DFT results

compound  space group  method  remark  result
Hg2S  Pn-3m  PW91  -  cell volume 234.3 Å³; number of atoms in the cell 6
rhombohedral manganese zinc oxide Mn3ZnO4  R-3m  MACE-MPA-0 (machine-learned potential)  -  cell volume (hexagonal axes, 24 atoms) 273.6 Å³
ScRh2PtB  P4/mmm  DFT (PBEsol)  -  cell volume 69.19 Å³; number of formula units Z 1
rhombohedral intermetallic Mg4RhPd2Au  R-3m  r2SCAN meta-GGA  -  cell volume (hexagonal axes, 24 atoms) 379.0 Å³
cubic ordered CaSi0.5Ge0.5O3  Fm-3m  TM  -  cell volume (40 atoms) 394.3 Å³
TiC10  Cmmm  r2SCAN meta-GGA  -  cell volume (Z = 2) 196.9 Å³; volume per atom 8.950 Å³
cubic rhenium aluminum germanide Re6AlGe  Pm-3  HSE06 hybrid DFT  -  cell volume (8 atoms) 115.6 Å³
C8H6S2  P21/c  r2SCAN+rVV10  -  cell volume 363.5 Å³; number of formula units Z 2
tetragonal lanthanum iridium palladium arsenide LaIrPdAs2  P4/nmm  r2SCAN meta-GGA  -  cell volume 192.5 Å³; number of atoms in the cell 10
monoclinic GaAsP2O8  C2  r2SCAN meta-GGA  -  cell volume 320.2 Å³; number of formula units Z 2
tetragonal iron scandium tantalum sulfide FeSc2TaS6  I4_1/amd  r2SCAN+rVV10  -  cell volume (Z = 8) 1645 Å³; volume per atom 20.56 Å³
InAlAsN  Pmm2  PET-OMAD-S (machine-learned potential)  doubtful: it relaxed to a cell whose proportions differ from the given one's by over 8%  cell volume (Z = 1) 72.77 Å³